Calculated properties

Ni₃P₄Y₂ (P-4m2)
functional: DFT-LDA
volume of the conventional unit cell (9 atoms): 130.4 Å³

AsCaK₈O₂₄ReSrW₄ (P1)
functional: r2SCAN meta-GGA
unit cell volume (Z = 1): 754.8 Å³

CaSe₄SiTl₂ (I-42m)
functional: MACE-MPA-0 (machine-learned potential)
unit cell volume (16 atoms): 471.9 Å³
volume per atom: 29.49 Å³

ThPt2 (Fd-3m)
functional: DFT-LDA
unit cell volume: 457.1 Å³
number of atoms in the cell: 24
volume per atom: 19.04 Å³